Simulation summary

BiPd6O8 in Fm-3m
functional: r2SCAN meta-GGA
calculated band gap: 0.00 eV

O2 Rb6 Se1 in P31m, #157
functional: HSE06 hybrid DFT
calculated band gap: 2.34 eV

La5IrS4 in I4/m
functional: HSE06 hybrid DFT
calculated band gap: 0.00 eV

Ge1 Sb2 Se6 in P-1, #2, spin-restricted
functional: r2SCAN+rVV10
calculated band gap: 1.02 eV

Fr1 Gd1 Te4 in P4/nbm, #125
functional: HSE06 hybrid DFT
calculated band gap: 0.78 eV

HfF4 in I41/amd
functional: r2SCAN meta-GGA
calculated band gap: 7.44 eV

SeS$_2$ (selenium disulphide) in P1, #1
functional: r2SCAN+rVV10
calculated band gap: 1.73 eV

H1 I2 Tb1 in R3m, #160
functional: DD-r2SCANH
remark: 4f levels left out
calculated band gap: 4.46 eV

Ir1 Mo1 Ru5 W1 in P1, #1
functional: HSE06 hybrid DFT
calculated band gap: 0.00 eV

Cl2 F4 Mo1 Tl2 in C2/m, #12
functional: HSE06 hybrid DFT
calculated band gap: 2.46 eV

Ba3 O5 Sc2 Te1 in P4/mmm, #123
functional: HSE06 hybrid DFT
calculated band gap: 2.73 eV

Na2FeInO4 in P2/m
functional: HSE06 hybrid DFT
calculated band gap: 3.22 eV